Crystal & Symmetry & Method & Remark & Result \\
\hline
monoclinic InAcLi₂Se₃S & Cm, no. 8 & GGA-PBEsol & - & lowest optical-branch frequency at the BZ center (negative for an imaginary mode) 66.79 cm⁻¹; mean clamped-ion dielectric constant 7.021; directionally averaged long-wavelength refractive index 2.650 \\
rhombohedral CdHgSeS & R3m, no. 160 & r2SCAN+rVV10 & without LO-TO splitting & maximum zone-center phonon frequency (no LO-TO splitting) 252 cm⁻¹ \\
hexagonal La-Pt-Zn compound LaPtZn & P6̄m2, no. 187 & GGA-PBEsol & - & elastic constant C13 63.69 GPa; elastic constant C33 96.97 GPa; elastic constant C44 23.72 GPa; Hill-averaged Poisson ratio 0.424; longitudinal acoustic velocity (polycrystalline average) 3.309 km/s; transverse wave speed cT in a polycrystalline solid 1.202 km/s \\
orthorhombic Ca-Ir-Ga-Al compound CaIrGaAl₃ & Pmma, no. 51 & r²SCAN & - & average net Bader charge per Ca atom 1.35 e; average net Bader charge per Ir atom -4.36 e; average net Bader charge per Ga atom -0.61 e; average net Bader charge per Al atom 1.21 e \\
Sr2Nb2O7 & Cmc21 & r2SCAN+SOC & - & spin-orbit-induced spin splitting in the valence band 0.00 meV; spin splitting ΔCB 0.00 meV; CB spin-splitting coefficient α 0.07 eV Å \\
monoclinic rubidium neptunium fluoride Rb₃NpF₆ & P2₁/c, no. 14 & r2SCAN+U & - & average net Bader charge per Rb atom 0.91 e; average net Bader charge per Np atom 2.31 e; average net Bader charge per F atom -0.84 e \\
monoclinic yttrium titanium oxide Y₂Ti₄O₁₁ & C2/c, no. 15 & r²SCAN & - & valence-band hole effective mass at an angle of 2° to the reciprocal axis c* 3.3 m0; m*h,b 6.8 m0; effective hole mass along a direction 2° from the a axis 9.6 m0 \\
tetragonal La-Au-Ga compound La₂Au₂Ga & P4/mbm, no. 127 & r²SCAN & - & formation energy -0.80 eV atom⁻¹ \\